DFT results

When O-site Cl in a-O0.6667Te0.3333 (site-averaged, EF at the VBM, chemical potentials referenced to molecular Cl2 and O2) is calculated with HSE (remark: this method failed its lab check; a learned potential made the glass), the formation energy in charge state +1 is -0.54 eV and the formation energy in charge state 0 is 2.20 eV.
When the F interstitial in a-O0.6Al0.4 (site-averaged, EF − E_VBM = 0, F2 molecules as the reservoir) is calculated with r²SCAN (remark: the same calculation in HSE06 failed its lab check; a learned potential made the glass), the formation energy in charge state 0 is -1.18 eV and the formation energy in charge state -1 is -1.01 eV.
We ran r²SCAN on Nb on Hf's site in amorphous La2Hf2O7 (mean over sites, Fermi level at the valence band's top, against bcc Nb and hcp Hf) (remark: the same calculation in HSE06 failed its lab check; a learned potential made the glass) and found that its formation energy in charge state +1 is -0.02 eV, its formation energy in charge state 0 is 3.19 eV and its formation energy in charge state -1 is 6.90 eV.
We ran r²SCAN on La-site vanadium in a-O0.6La0.4 (average over sites, Fermi level at the valence band maximum, μ_V from bcc V and μ_La from double hexagonal close-packed La) (remark: the same calculation in HSE06 failed its lab check; a learned potential made the glass) and found that its formation energy in charge state +2 is -2.19 eV, its formation energy in charge state +1 is -0.09 eV, its formation energy in charge state 0 is 2.62 eV and its formation energy in charge state -1 is 5.88 eV.
We ran r²SCAN on Al-site B in a-Al0.5N0.5 (site average, Fermi energy at the valence-band edge, reference phases α-rhombohedral B and fcc Al) (remark: the same calculation in HSE06 failed its lab check in oxides; a learned potential made the glass) and found that its formation energy in charge state +1 is 1.96 eV, its formation energy in charge state 0 is 1.98 eV and its formation energy in charge state -1 is 4.68 eV.
When a Schottky pair in SrS (rock-salt) is calculated with RPA+ on r²SCAN's orbitals (remark: not checked against measurements), the formation energy with the defects far apart and fully ionised is 5.84 eV.
We ran HSE on N-site H in a-O0.4545Si0.3636N0.1818 (site-averaged, EF at the VBM, chemical potentials referenced to molecular H2 and N2) (remark: this method failed its lab check in oxides; a learned potential made the glass; HSE06 spreads holes too much in silica; a lower structure may be missing; the carrier often lies away from the defect) and found that its formation energy in charge state -1 is 7.72 eV.
We ran r²SCAN on the Ag interstitial in a-O0.625Al0.25Hf0.125 (average over defect sites, EF − E_VBM = 0 eV, fcc Ag reference) (remark: the same calculation in HSE06 failed its lab check; a learned potential made the glass) and found that its formation energy in charge state +3 is -0.47 eV, its formation energy in charge state +2 is -0.59 eV, its formation energy in charge state +1 is -0.24 eV and its formation energy in charge state 0 is 3.66 eV.
When the Br interstitial in a-N-Si (42.9 at.% Si, balance N) (site average, Fermi energy at the valence band edge, μ set by solid Br2) is calculated with r²SCAN (remark: the same calculation in HSE06 failed its lab check in oxides; a learned potential made the glass), the formation energy in charge state +1 is 2.31 eV, the formation energy in charge state 0 is 2.84 eV and the formation energy in charge state -1 is 3.50 eV.
We ran r²SCAN on the F interstitial in a-O0.7143Ta0.2857 (site-averaged, EF − E_VBM = 0, F2 molecules as the reservoir) (remark: the same calculation in HSE06 failed its lab check; a learned potential made the glass) and found that its formation energy in charge state 0 is -0.91 eV and its formation energy in charge state -1 is -0.67 eV.
We ran r²SCAN on In-site Fe in a-O0.6In0.4 (site average, Fermi energy at the valence-band edge, relative to body-centred cubic iron and tetragonal indium) (remark: the same calculation in HSE06 failed its lab check; a learned potential made the glass; only 2 of 6 sites gave a value) and found that its formation energy in charge state -1 is 2.97 eV.
We ran r²SCAN on Si-site Ag in a-O0.6667Si0.3333 (site-mean value, Fermi energy at the valence band edge, chemical potentials set by face-centered cubic silver and by elemental silicon) (remark: the same calculation in HSE06 failed its lab check; a learned potential made the glass) and found that its formation energy in charge state 0 is 12.14 eV, its formation energy in charge state -1 is 13.76 eV and its formation energy in charge state -2 is 17.83 eV.
When Al on Hf's site in amorphous Hf2Si2O5N2 (mean over sites, Fermi level at the valence band's top, against fcc Al and hcp Hf) is calculated with r²SCAN (remark: the same calculation in HSE06 failed its lab check in oxides; a learned potential made the glass), the formation energy in charge state 0 is 3.52 eV and the formation energy in charge state -1 is 3.83 eV.
We ran r²SCAN on Al-site Cu in a-O0.625Al0.25Si0.125 (EF = E_VBM, μ_Cu = E(fcc Cu), μ_Al = E(fcc Al), energies per atom, average over sites) (remark: the same calculation in HSE06 failed its lab check; a learned potential made the glass) and found that its formation energy in charge state +1 is 7.61 eV, its formation energy in charge state 0 is 7.46 eV, its formation energy in charge state -1 is 8.40 eV and its formation energy in charge state -2 is 11.72 eV.
When a neutral F-site vacancy in rubidium fluoride (rock-salt, neutral charge state, unpaired electrons: 1) is calculated with HSE (remark: not checked against measurements), the formation energy with respect to 1/2 F2 in the gas phase is 6.29 eV.